Calculated properties

Crystal	Space group	System	Method	Remark	Magnetization M [Bohr magnetons per atom]
V4CrFe	C2/m, No. 12	-	r2SCAN meta-GGA	-	0.00
Fe3PbSi2	P-6m2, No. 187	-	BEEF-vdW	-	0.79
Si-III	-	-	r2SCAN meta-GGA	-	0.00
Nb6Cr5Fe	Immm, No. 71	-	r2SCAN meta-GGA	-	0.23
ScRuGe	P-62m, No. 189	-	r²SCAN+rVV10	-	0.00
NpBe13	Fm-3c, No. 226	-	r2SCAN meta-GGA	-	0.00
Pt2Ag5H4	P4/mmm, No. 123	-	r²SCAN+D4	-	0.00
Li3CoFeO5	C2/m	-	r²SCAN+U	-	0.00
MnNi6Zn	P4/mmm, No. 123	-	r2SCAN meta-GGA	-	0.83
MgRhGa2	Cmcm, No. 63	-	r2SCAN meta-GGA	-	0.00
Co6NiPt	P-6m2, No. 187	-	r2SCAN meta-GGA	-	1.51
Sc2Al	P63/mmc, No. 194	-	vdW-DF2	-	0.00
Sm2BeO4	Pna21, No. 33	-	GGA-PBEsol	4f moments left out	0.00
Sc4Mg3Co	P4/mmm, No. 123	-	r2SCAN meta-GGA	-	0.12
ZnW6O12	R-3, No. 148	-	r2SCAN meta-GGA	-	0.00
IrCo4Pt	P-3m1, No. 164	(10-10) surface, thickness t = 6.8 Å	HSE06 hybrid DFT	-	1.55
In2Ga3N5	P42/mmc, No. 131	-	r2SCAN meta-GGA	-	0.00
TiW6O2N10	C2/m, No. 12	-	HSE06 hybrid DFT	-	0.00
CaMnBeP2	P4/nmm, No. 129	-	r2SCAN meta-GGA	-	0.00
NaSr3UO6	R-3c, No. 167	-	r²SCAN+U	-	0.09
LiGdCuTe4	Pmm2, No. 25	-	r2SCAN meta-GGA	the magnetic order is undecided	0.00
Sc2SeS	R-3m	-	r2SCAN meta-GGA	-	0.00
CsCl-type ScCo	-	(110) surface, thickness t = 6.5 Å	HSE03	doubtful	0.36
Co4NiAg	Amm2, No. 38	-	vdW-DF-cx	-	1.19
Zr9Ir7In14	Fm-3m, No. 225	-	r2SCAN meta-GGA	-	0.01
Sc2MgGa	P4/mmm, No. 123	-	r2SCAN meta-GGA	-	0.00
SrCaLaFe3O9	P3m1, No. 156	-	r2SCAN meta-GGA	-	0.79
Y2Rh2Si	Immm, No. 71	-	r2SCAN meta-GGA	-	0.00
RhPd3	Pmmm	-	vdW-DF-cx	doubtful	0.19
Cu2NiO2	P-3m1, No. 164	-	r2SCAN meta-GGA	-	0.29
Ta5Nb4	Fmmm	-	r2SCAN meta-GGA	-	0.00
cubic Laves phase HfZn2	-	-	LAK	-	0.36